First-principles data

## MoO(OH) [P21]
HSE results
calculated bandgap energy: 2.56 eV

## rock-salt PbTe [Fm-3m]
GW (G₀W₀@PBE) results
calculated lowest direct bandgap: 1.059 eV
observed: smallest direct gap 0.32 eV (rocksalt, 300 K, direct)

## monoclinic Zn(OH)₂·3H₂O [Cc]
r2SCAN+rVV10 results
average volume per atom: 7.4 Å3/atom

## NaNbTe2 [P63/mmc], temperature: 600, bands: hse06, doping: 20
r2SCAN's bands fitted to HSE06's (with spin-orbit coupling) results
band gap E_g used in the calculation (HSE06 including spin–orbit interaction, overlap counted as negative): 0.78 eV

## tetragonal AuNa₄K [P4/mmm]
r²SCAN results
mass per unit volume: 2.63 g/cm^3
signed distance to the hull of all other phases (positive above): 69 meV atom⁻¹
cohesive energy (E_coh): 1.50 eV/atom
total density of states (TDOS) at E_F: 0.43 per eV per atom

## 2H-silicon carbide [P6₃mc], +0.8% biaxial strain in the (0001) plane
revPBE+D3(BJ) results
calculated lowest direct bandgap: 3.922 eV
observed: unstrained SiC (3C, F-43m): smallest direct gap 6.0 eV (298 K)

## CoNiAs2 [P-3m1]
r²SCAN results
formation enthalpy: -0.22 eV/atom

## anti-NiAs-type niobium nitride
GGA-PBEsol results
lowest optical phonon frequency at Γ (imaginary shown as negative): 176.6 cm⁻¹
ab-plane electron-phonon resistivity at room temperature: 15.86 μΩ-cm
phonon-limited resistivity along the c axis at room temperature: 12.97 μΩ-cm
electron-phonon coupling constant λ: 0.187
average distance an electron travels between collisions at room temperature: 15.46 nm
observed: NbN (fcc, Fm-3m): resistivity 78 μΩ cm; NbN (phase not stated): resistivity 60 μΩ cm (300 K, prepared by powder nitridation), electron–phonon coupling constant 0.95 (femtosecond pump-probe reflectivity)

## orthorhombic B₃PN₂ [Imm2]
PBE+D3(BJ) results
formation enthalpy: -0.76 eV/atom

## hexagonal Ga₂Y [P6/mmm], -2.25% biaxial strain in the (11-20) plane, other dimensions held
optB86b-vdW results
mean carrier speed at the Fermi energy: 6.336 10⁵ m/s

## tetragonal thallium tetrafluoroaluminate [I4/mcm]
HSE results
calculated direct gap E_g^dir: 5.46 eV
mass per unit volume: 5.96 g/cm^3
signed distance to the hull of all other phases (positive above): -10 meV atom⁻¹
observed: TlAlF4 (tetragonal, P4/mmm): density 6.09 g/cm³

## monoclinic Ta₂LuYO₈ [P2]
SevenNet-l3i5 (machine-learned potential) results
average volume per atom: 12.6 Å3/atom

## BP:Be (N_Be = 10^18 cm⁻³, T_growth = 1100 °C, anion share = 1)
r2SCAN results
log₁₀ of the hole density in cm⁻³: 17.82
acceptor binding energy: 0.0727 eV
log10 of the solid solubility limit in atoms/cm³: 18.22
supersaturation Δμ: -0.0663 eV

## tetragonal ordered Sn₀.₅Si₀.₅O₂ [I4₁/a]
BLYP results
average volume per atom: 10.7 Å3/atom

## PbCl2-type calcium fluoride
r2SCAN+rVV10 results
mass per unit volume: 3.58 g/cm^3
signed distance to the hull of all other phases (positive above): 24 meV atom⁻¹
cohesive energy (E_coh): 5.59 eV/atom
observed: CaF2 (CaF2 type, Fm-3m): density 3.18 g/cm³; CaF2 (Fm-3m): cohesive energy 370 kcal/mol

## cubic ordered SrTe₀.₂₅Se₀.₇₅ [Pm3̄m]
PET-OMAD-S (machine-learned potential) results
aggregate shear-wave velocity V_S: 2.341 km/s
elastic-constant Debye temperature T_D: 245.5 K

## beta-potassium carbonate
HSE results
calculated bandgap energy: 5.52 eV

## CsCl-type RhMg [Pm3̄m]
GGA-PBEsol results
bulk modulus K: 129 GPa

## triclinic Hf₃GeO₈ [P1]
GGA-PBE results
mass per unit volume: 8.89 g/cm^3
signed distance to the hull of all other phases (positive above): 41 meV atom⁻¹
cohesive energy (E_coh): 6.95 eV/atom

## Y3BC3 [Cmcm]
r²SCAN results
calculated bandgap energy: 0.00 eV

## rock salt sodium chloride [Fm3̄m]
r²SCAN results
electron effective mass m*: 0.41 m0

## La4Bi3Sb [Pm-3m]
PET-OMAD-S (machine-learned potential) results
average volume per atom: 35.5 Å3/atom

## orthorhombic AuHgSBr [Pnma]
r2SCAN+rVV10 results
average volume per atom: 28.6 Å3/atom

## orthorhombic AuK₂Sb [Cmcm]
HSEsol results
net magnetic moment μ: 0.00 μB/atom